Crystal; Space group; Theory; Energy above hull [meV/atom]; Cohesive energy [eV/atom]; States at Fermi level [per eV per atom]; Unenhanced Sommerfeld coefficient [mJ/(mol K²)]; Density [g/cm³]
GaY₃O; Pm-3m; r2SCAN; 89; 5.14; 0.54; 6.35; 5.68